r²SCAN with HSE06 band edges predicts that an O substitutional on N (O_N) in monoclinic lithium boron nitride (Li3BN2) (space group P2_1/c, No. 14) (Wyckoff 4e, x = 0.49, y = 0.2, z = 0.13) has a number of singly occupied orbitals in the +1 charge state of 0.00, a number of singly occupied orbitals in the 0 charge state of 1 and a number of singly occupied orbitals in the -1 charge state of 0.00.
PBEsol gives tetragonal Mo4W5 (space group I4/mmm, No. 139) (under biaxial strain of -1% in the (100) plane) a lowest Γ-point phonon frequency excluding acoustic modes (imaginary reported as negative) of 121.9 cm⁻¹.
r2SCAN gives orthorhombic SnPd5Sc2 (space group Pbam, No. 55) a Sc 3d partial density of states at the Fermi level per eV per Sc atom of 0.58, a Pd 4d partial density of states at the Fermi level per eV per Pd atom of 0.29, a Sn 5s partial density of states at the Fermi level per eV per Sn atom of 0.12 and a Sn 5p partial density of states at the Fermi level per eV per Sn atom of 0.54.
r2SCAN predicts that Ba2SnTeS6 (space group Pmn21) has an a-axis lattice constant of 7.017 angstrom, a b-axis length of 6.601 angstrom, a length of lattice vector c of 11.58 angstrom, a density of 4.416 g/cc and a mean nearest-neighbour distance of 2.641 angstrom.
r2SCAN predicts that tetragonal Ta2Y2GeSi (space group P4mm, No. 99) has an unscreened Drude plasma frequency ħω_p of 3.48 eV, a minimum unscreened plasma energy over polarizations of 2.02 eV, a lowest plasmon frequency of 16.75 eV, a solar absorptance at zero transmittance of 51 %, a T_lum (film thickness 10 nm) of 26 % and a width of the hyperbolic region of 0.00 eV.
HSE06 + spin-orbit coupling gives pyrite-type palladium diarsenide an intrinsic carrier concentration at 300 K of 2.5e+20 cm⁻³, an intrinsic carrier concentration at 600 K of 3.1e+20 cm⁻³ and an intrinsic carrier concentration at 900 K of 4.1e+20 cm⁻³.
r2SCAN gives spinel sodium tungstate a clamped-ion dielectric constant ε_∞ for polaron modeling of 2.73, a zero-frequency permittivity ε(0) used in polaron modelling of 5.6 and a ⟨ħω_LO⟩ of 53 meV.
r2SCAN predicts that orthorhombic RuMg2Na2H8 (space group Pbam, No. 55) has a formation energy relative to the convex hull of 0.0 meV atom⁻¹, a cohesive energy of the solid of 2.74 eV/atom and a density of 2.49 g/cc.
r2SCAN gives SrFeAl9 (space group P63/mmc) (remark: metallic, and in good metals electrons carry most of the heat) a bulk modulus divided by modulus of rigidity of 2.06, a longitudinal speed of sound of 6.22 km s⁻¹, a S-wave velocity V_S of 3.38 km s⁻¹, a Debye velocity of 3.77 km s⁻¹, a Debye temperature of 429 K and a minimal lattice thermal conductivity (k_min) of 1.1 W/mK.
HSE06 gives a Mo substitutional on Si (Mo_Si) in Si33.33O66.67 glass (at.%) (mean of the individual site values) (remark: this method missed its lab check; a learned potential made the glass; HSE06 spreads holes too much in silica; often inside a band) a vertical charge transition level above the VBM, charge 0 to -1 of 7.50 eV and a vertical transition level (0 → -1), depth below the conduction band minimum of 0.00 eV.
r²SCAN+rVV10 gives rhombohedral ordered Ge0.5Si0.5C (space group R3m, No. 160) a cell volume per atom of 12 Å^3/atom.
r2SCAN gives tetragonal GaRh2LaGe (space group I4mm, No. 107) (remark: metallic, and in good metals electrons carry most of the heat) an electronic part of the thermal conductivity at 300 K derived from the electrical resistivity via the W–F law of 28 W/mK, a bulk modulus divided by modulus of rigidity of 1.89, a longitudinal speed of sound of 4.86 km s⁻¹, a S-wave velocity V_S of 2.71 km s⁻¹, a Debye velocity of 3.01 km s⁻¹, a Debye temperature of 337 K and a minimal lattice thermal conductivity (k_min) of 0.81 W/mK.
r2SCAN gives tetragonal Ru2VTi (space group P4/mmm, No. 123) a real dielectric function ε_1(633 nm) of 21 and an ε″(633 nm) of 38.
r2SCAN predicts that rhombohedral Ru4V3Ta (space group R-3m, No. 166) has a Ta-site V_zz of 0.85 ×10²¹ V/m², an EFG asymmetry parameter η at the Ta site of 0.00, a Ta quadrupolar coupling constant C_Q (absolute value) of 65.3 MHz and a highest ν_NQR(Ta) of 14.0 MHz.
PBEsol predicts that rhombohedral In7P4Sb3 (space group R3m, No. 160) has a lowest Γ-point phonon frequency excluding acoustic modes (imaginary reported as negative) of 22.10 cm⁻¹, an average lattice thermal conductivity at 300 K of 7.076 W/mK, a lattice thermal conductivity κ_⊥ (normal to c) at 300 K of 8.036 W/mK, a κ_L,c(300 K) of 5.156 W/mK and an average κ_L at 300 K (isotopically pure) of 7.098 W/mK.
r2SCAN predicts that monoclinic Y2LaSrS4 (space group P2/m, No. 10) has a Sr-site V_zz of -1.32 ×10²¹ V/m², an EFG asymmetry parameter η at the Sr site of 0.48, a Sr quadrupolar coupling constant C_Q (absolute value) of 9.75 MHz, a highest ν_NQR(Sr) of 1.59 MHz, a La-site V_zz of -2.68 ×10²¹ V/m² and an EFG asymmetry parameter η at the La site of 0.30.
PBE0 predicts that a neutral Te vacancy in CsAuTeSe2 (space group C2/c) (30-atom cell) has a calculated widest band gap in the vicinity of the Fermi level of 2.511 eV and a calculated electronic gap between occupied and empty levels of 2.511 eV.
r2SCAN predicts that MgHfZn2 (space group R3m) has a magnetization M of 0.1 Bohr magnetons per atom.
PBEsol predicts that orthorhombic AuSrSi3 (space group Fmm2, No. 42) has an a-axis lattice constant of 6.230 angstrom, a b-axis length of 6.202 angstrom, a length of lattice vector c of 9.840 angstrom, a density of 6.443 g/cc, a mean nearest-neighbour distance of 2.649 angstrom and an average bond length from Si to its 4 closest atoms of 2.510 angstrom.
HSE06+D3(BJ) predicts that monoclinic ZrHfSe2Te2 (space group C2/m, No. 12) has a formation energy of -1.3 eV/atom.
r²SCAN+rVV10 gives orthorhombic V2BaK4S8 (space group Ibam, No. 72) an elastic stiffness constant C11 of 50.0 GPa, an elastic stiffness constant C12 of 12.2 GPa, an elastic stiffness constant C13 of 16.8 GPa, an elastic stiffness constant C22 of 41.3 GPa, an elastic stiffness constant C23 of 15.7 GPa and an elastic stiffness constant C33 of 49.9 GPa.
r2SCAN gives tetragonal Ga4NiCo3 (space group P4/mmm, No. 123) (remark: metallic, and in good metals electrons carry most of the heat) a bulk modulus divided by modulus of rigidity of 2.21, a longitudinal speed of sound of 5.63 km s⁻¹, a S-wave velocity V_S of 2.99 km s⁻¹, a Debye velocity of 3.35 km s⁻¹, a Debye temperature of 438 K and a minimal lattice thermal conductivity (k_min) of 1.3 W/mK.
r2SCAN gives orthorhombic ZnCa2P (space group Amm2, No. 38) a mean Bader effective charge Q_B of Ca of 1.36 e, a mean Bader effective charge Q_B of Zn of -0.96 e and a mean Bader effective charge Q_B of P of -1.77 e.
r²SCAN+rVV10 predicts that orthorhombic GaInBa2Se5 (space group Cmc2_1, No. 36) (remark: without LO-TO splitting) has a top zone-centre optical mode of 281 cm⁻¹.
SOGGA11 predicts that orthorhombic ZnNiSc2 (space group Cmmm, No. 65) has a cell volume per atom of 18 Å^3/atom.
strained cells' stresses (r²SCAN) predicts that rhombohedral MoMg3O6 (space group R3, No. 146) has a longitudinal elastic constant c_l (input to AMSET) of 256 GPa.
In experiments on unstrained CdSe (hexagonal, P63mc), the band gap is 1.74 eV. HSE06 gives tetragonal cadmium selenide (CdSe) (space group P4_2/mnm, No. 136) (under biaxial strain of +4.5% in the (100) plane) a calculated energy gap of 1.4 eV.
HSE06+D3 gives trigonal Al4MgLu2Te4S6 (space group P-3m1, No. 164) a magnetization M of 0.0 Bohr magnetons per atom.
r²SCAN+rVV10 gives C3H12Ga2N2Se7 (space group P21) a formation energy of -0.3 eV/atom.
r²SCAN+rVV10 predicts that monoclinic GaZn8LiSe2S8 (space group P2/m, No. 10) has a formation energy of -0.9 eV/atom.
r2SCAN gives hexagonal Ag3MgCa2 (space group P6_3/mmc, No. 194) a cell volume per atom of 23 Å^3/atom.
r²SCAN+rVV10 with HSE06 band edges predicts that a H vacancy defect (v_H) in triclinic prilocaine (C13H20N2O) (space group P-1, No. 2) (2i site at (0.09, 0.23, 0.51)) has a number of singly occupied orbitals in the +1 charge state of 0.00, a number of singly occupied orbitals in the 0 charge state of 1 and a number of singly occupied orbitals in the -1 charge state of 0.00.